{"compound": "gallium arsenide (110)/lanthanum hafnate (110) interface", "method": "r²SCAN+rVV10", "work of separation [J m-2]": 0.81, "shortest nearest-neighbor distance across the interface [Å]": 1.92, "interfacial dipole [eV]": 1.77}
{"compound": "P-3m1 Sb2Te(0001) on Fm-3m CoSi2(111)", "method": "r²SCAN+rVV10", "work of separation [J m-2]": 0.88, "shortest nearest-neighbor distance across the interface [Å]": 2.58, "V_CPD [eV]": -0.83}
{"compound": "tantalum dioxide (100)/LaCu2(10-11) interface", "method": "r²SCAN+rVV10", "work of separation [J m-2]": 1.48, "shortest nearest-neighbor distance across the interface [Å]": 2.20, "V_CPD [eV]": 1.63}
{"compound": "iridium(111)/polar orthorhombic hafnia-structured zirconia(210)", "method": "r²SCAN+rVV10", "remark": "this method failed a lab check: a work of adhesion's change between two substrates", "work of separation [J m-2]": 1.25, "adhesion energy W_ad (capped at twice the metal's surface energy) [J m-2]": 1.25, "contact angle (CA) [deg]": 125}
{"compound": "P63/mmc NiSb(10-10) on Fm-3m Pb(111)", "method": "r²SCAN+rVV10", "work of separation [J m-2]": 1.14, "shortest nearest-neighbor distance across the interface [Å]": 2.77, "V_CPD [eV]": 1.04}
{"compound": "nickel monoboride (010)/tin dioxide (110) interface", "method": "r²SCAN+rVV10", "remark": "this method failed a lab check: work of separation", "work of separation [J m-2]": 1.24}
{"compound": "zirconium monotelluride (10-11)/Pd3Sn(111) interface", "method": "r²SCAN+rVV10", "work of separation [J m-2]": 2.55, "shortest nearest-neighbor distance across the interface [Å]": 2.71, "V_CPD [eV]": -1.48}
{"compound": "chrome carbide (100)/copper scandium oxide (11-20) interface", "method": "r²SCAN+rVV10", "remark": "this method failed a lab check: work of separation", "work of separation [J m-2]": 2.01}
{"compound": "P63/mmc SrCuAs(10-10) on P-4m2 InGaAs2(001) [zincblende (100)]", "method": "r²SCAN+rVV10", "work of separation [J m-2]": 1.12, "shortest nearest-neighbor distance across the interface [Å]": 2.35, "interfacial dipole [eV]": -0.954}
{"compound": "Immm CsS(011) on I4122 CdAs2(100)", "method": "r²SCAN+rVV10", "work of separation [J m-2]": 0.540, "shortest nearest-neighbor distance across the interface [Å]": 2.50, "interfacial dipole [eV]": -2.11}
{"compound": "germanium(100)/strontium disulfide (112) interface", "method": "r²SCAN+rVV10", "work of separation [J m-2]": 0.906, "shortest nearest-neighbor distance across the interface [Å]": 2.37, "interfacial dipole [eV]": 1.58}
{"compound": "P-62m Pd2Si(11-21) on Fm-3m Pt(111)", "method": "r²SCAN+rVV10", "work of separation [J m-2]": 3.91, "shortest nearest-neighbor distance across the interface [Å]": 2.34, "V_CPD [eV]": -0.770}